Mn2Pd9As in P4/mmm by r2SCAN meta-GGA → average Bader charge of Mn 0.97 e, average Bader charge of Pd -0.24 e, average Bader charge of As 0.18 e
SrZnGaAl2 in Imm2 by r2SCAN meta-GGA → average Bader charge of Sr 1.33 e, average Bader charge of Zn -0.49 e, average Bader charge of Ga -1.52 e, average Bader charge of Al 0.34 e
V4C3S in P63/mmc by r2SCAN meta-GGA → average Bader charge of V 1.53 e, average Bader charge of C -1.67 e, average Bader charge of S -1.11 e
AgInSeS in I212121 by r2SCAN+rVV10 → average Bader charge of Ag 0.38 e, average Bader charge of In 1.24 e, average Bader charge of Se -0.74 e, average Bader charge of S -0.88 e
YZnAl in P63/mmc by r2SCAN meta-GGA → average Bader charge of Y 1.56 e, average Bader charge of Zn -1.52 e, average Bader charge of Al -0.04 e
SnTe3O8 in Ia-3 by r2SCAN meta-GGA → average Bader charge of Sn 2.67 e, average Bader charge of Te 2.45 e, average Bader charge of O -1.25 e
Ba2Ca2Mg15 in R-3m by r2SCAN meta-GGA → average Bader charge of Ba 1.06 e, average Bader charge of Ca 1.16 e, average Bader charge of Mg -0.30 e
Pd4As3Se5 in R3 by r2SCAN meta-GGA → average Bader charge of Pd 0.09 e, average Bader charge of As 0.27 e, average Bader charge of Se -0.24 e
MgIn in I41/amd by r2SCAN meta-GGA → average Bader charge of Mg 1.38 e, average Bader charge of In -1.38 e
Y4Ir7Sn6 in Im-3m by r2SCAN meta-GGA → average Bader charge of Y 1.78 e, average Bader charge of Ir -1.22 e, average Bader charge of Sn 0.23 e
BaPuF5 in P4/mmm by r2SCAN+U → average Bader charge of Ba 1.74 e, average Bader charge of Pu 2.35 e, average Bader charge of F -0.82 e
KFeGaF6 in C2/c by r2SCAN+U → average Bader charge of K 0.92 e, average Bader charge of Fe 1.60 e, average Bader charge of Ga 2.19 e, average Bader charge of F -0.78 e
SrAg2Al10 in Fmmm by r2SCAN meta-GGA → average Bader charge of Sr 1.29 e, average Bader charge of Ag -1.19 e, average Bader charge of Al 0.11 e
C20H22N2O10 in P-1 by r2SCAN+rVV10 → average Bader charge of C 0.43 e, average Bader charge of H 0.31 e, average Bader charge of O -1.27 e, average Bader charge of N -1.38 e
Zr5CBi3 in P63/mcm by r2SCAN meta-GGA → average Bader charge of Zr 1.27 e, average Bader charge of C -2.05 e, average Bader charge of Bi -1.43 e
Zr3TaC4 in Cmmm by r2SCAN meta-GGA → average Bader charge of Zr 1.99 e, average Bader charge of Ta 2.05 e, average Bader charge of C -2.01 e